r2SCAN+rVV10 run on C12H14CdCl2N2 in P21/c, monoclinic finished: electron density of states mass = 3.8 m_e, effective density of conduction states at 300 K = 1.9e+20 per cm³, distance to the next conduction band = 0.00 eV, hole mass = 2.3 m_e, hole density of states mass = 4.5 m_e, effective density of valence states at 300 K = 2.4e+20 per cm³